Computed values

r²SCAN predicts that Ce4 O4 S3 (space group Pbam) has an average Bader volume of Ce of 17.3 Å³, an average Bader volume of O of 13.0 Å³ and an average Bader volume of S of 26.2 Å³.

r2SCAN+rVV10 gives amorphous Sb34Ge29Te37 (remark: a learned potential made the glass) a harmonic cV at 100 K of 0.180 J/(g K), a harmonic cV at 150 K of 0.203 J/(g K), a harmonic cV at 200 K of 0.213 J/(g K), a harmonic cV at 250 K of 0.218 J/(g K), a harmonic cV at room temperature of 0.221 J/(g K) and a harmonic cV at 400 K of 0.224 J/(g K).

r²SCAN gives a (105)-oriented surface of Al2 Nb3 (space group I4/mmm) a work function φ of 4.4 eV.

r²SCAN gives Al4 Fe1 Pt2 (space group R-3m) a principal EFG component Vzz at the Fe site of -4.91 ×10²¹ V/m² and a Fe-site field-gradient asymmetry parameter of 0.17.